Hf-Co-Zn compound HfCo<sub>8</sub>Zn<sub>3</sub> in P3m1
functional: r2SCAN
states at Fermi level with spin-orbit coupling: 0.83 per eV per atom
cohesive energy with spin-orbit coupling: 3.99 eV/atom

Cu2ZrTe3 in C2/m, holes
functional: HSE06 with spin–orbit coupling
highest power factor over relaxation time (with a coefficient of at least 100 microvolt per K, 600 K): 7.9 ×10¹⁰ W/(m K² s)
highest power factor over relaxation time (with a coefficient of at least 100 microvolt per K, 900 K): 15 ×10¹⁰ W/(m K² s)